Q: What does r2SCAN give for Ga2Ni9V (P4/mmm)?
A: The unit cell volume (12 atoms) is 131.5 Å³.

Q: What does r2SCAN+rVV10 give for Heusler AlRu2Ti?
A: The volume of the unit cell is 221.0 Å³, the number of atoms in the cell is 16 and the volume per atom is 13.81 Å³.

Q: What does PET-OMAD-S (machine-learned potential) give for TiHfSi2 (P21/m)?
A: The unit cell volume (8 atoms) is 125.4 Å³.

Q: What does r2SCAN give for Ti5P3 (P63/mcm)?
A: The unit cell volume (Z = 2) is 231.2 Å³.

Q: What does r2SCAN give for MnIn2 (P4/mmm)?
A: The cell volume V (3 atoms) is 68.23 Å³.

Task: estimate the PET-OMat-S (machine-learned potential) result for Ge2SSe (R-3m).
Answer: unit cell volume (hexagonal axes) 257.2 Å³ and number of atoms in the cell 12

Task: estimate the HSE06 result for NbO2 (niobium dioxide) (C2/m).
Answer: cell volume 321.8 Å³ and number of formula units Z 8

Q: What does HSE06 give for Zn2AgY3 (P4/mmm)?
A: The unit cell volume is 140.8 Å³, the number of formula units Z is 1 and the volume per atom is 23.47 Å³.

Task: estimate the r2SCAN result for Rb2GeF6 (P-3m1).
Answer: unit-cell volume 140.4 Å³ and number of atoms in the cell 9

Task: estimate the PET-OMAD-S (machine-learned potential) result for MoNb3As6 (Cm).
Answer: cell volume V 362.2 Å³, number of atoms in the cell 20 and volume per atom 18.11 Å³

Task: estimate the MACE-MPA-0 (machine-learned potential) result for W2VN3 (Immm) (remark: not the ground state).
Answer: unit-cell volume (12 atoms) 117.6 Å³

Q: What does PBEsol give for Ti2CoRuSi2 (R3m)?
A: The cell volume V (hexagonal axes) is 273.1 Å³ and the number of atoms in the cell is 18.

Q: What does HSE06 give for AlCu2Mo (Cmmm)?
A: The conventional cell volume (8 atoms) is 105.3 Å³ and the volume per atom is 13.16 Å³.

Q: What does LDA give for galena (PbS) (Fm-3m)?
A: The conventional cell volume is 199.4 Å³, the number of formula units Z is 4 and the volume per atom is 24.93 Å³.

Task: estimate the r2SCAN+D4 result for VBr4F (Fmm2).
Answer: unit-cell volume (72 atoms) 2271 Å³

Q: What does r2SCAN+D3(BJ) give for 1T-HfSe2 (P-3m1)?
A: The cell volume V (Z = 1) is 75.25 Å³.

Q: What does revPBE+D3(BJ) give for GaInSbAs (Cm)?
A: The conventional cell volume is 452.9 Å³ and the number of atoms in the cell is 16.

Q: What does r2SCAN give for Zn4Fe5 (I4/mmm)?
A: The cell volume (18 atoms) is 225.2 Å³ and the volume per atom is 12.51 Å³.

Q: What does PET-MAD-S 1.6 (machine-learned potential) give for Y4P2Te3 (P-43m)?
A: The cell volume V is 325.9 Å³ and the number of formula units Z is 1.

Q: What does PET-OMat-S (machine-learned potential) give for Sr3Hg3As2P (P-6)?
A: The conventional cell volume (9 atoms) is 239.4 Å³.

Q: What does PET-OMat-S (machine-learned potential) give for NiRbCsH4 (I-4m2)?
A: The volume of the conventional unit cell is 307.1 Å³ and the number of atoms in the cell is 14.

Q: What does PET-OMat-S (machine-learned potential) give for Sn2Ge2STe3 (Cm)?
A: The unit cell volume is 462.9 Å³ and the number of atoms in the cell is 16.

Task: estimate the rVV10 result for Bi2Pb2S3Po2 (P-3m1).
Answer: volume of the unit cell 280.0 Å³ and number of atoms in the cell 9

Task: estimate the r2SCAN result for LaScPd2Si2 (P-3m1).
Answer: unit cell volume 116.0 Å³, number of formula units Z 1 and volume per atom 19.34 Å³